PBEsol gives rhombohedral Ca7ZnRu2O12 (space group R32) (remark: another spin order may be lower) a magnetic moment of 4.00 μB/formula unit. LDA gives orthorhombic Fe3NiO4 (space group Pmmm) (remark: another spin order may be lower) a total spin moment of 13.73 μB/formula unit. r2SCAN+rVV10 gives CuAlTeS (space group Cc) a total magnetic moment of 0.00 μB/formula unit. r²SCAN predicts that monoclinic Pd2AuGaO5 (space group Pm) has a total magnetic moment of 0.00 μB per formula unit. r2SCAN+rVV10 predicts that tetragonal Bi3O2S2I (space group I4mm) has a net moment of 0.00 μB/formula unit. HSE06 gives orthorhombic Mg2AsN3 (space group Cmc2_1) a magnetic moment of 0.00 μB per formula unit. vdW-DF-cx gives T1-pentamolybdenum trisilicide a net moment per formula unit of 0.00 μB. PBEsol gives rhombohedral TiCrC2 (space group R-3m) a total magnetic moment of 0.00 μB per formula unit. r²SCAN predicts that trigonal Ba24Zr5MoO36 (space group P-3) (remark: the magnetic order is undecided) has a M_tot per f.u. of 2.00 μ_B. r²SCAN predicts that BaY5O8 (space group Pmn21) (remark: the magnetic order is undecided) has a total spin moment of 0.99 μB/formula unit. r2SCAN+rVV10 gives orthorhombic SrThBr6 (space group Pmma) a M_tot per f.u. of 0.00 μ_B. r²SCAN predicts that trigonal BaCa2O3 (space group P-3m1) has a magnetic moment of 0.00 μB/formula unit. r²SCAN predicts that trigonal Ti2NbH7 (space group P-3m1) has a magnetic moment of 0.00 μB per formula unit. r2SCAN+rVV10 predicts that orthorhombic YAcS3 (space group Pnma) has a M_tot per f.u. of 0.00 μ_B. r²SCAN gives trigonal CaRhTeO6 (space group P312) (remark: the magnetic order is undecided) a magnetic moment per formula unit of 1.00 μB. r²SCAN predicts that tetragonal FeNi6Cu (space group P4/mmm) has a net magnetic moment of 6.84 μB/formula unit.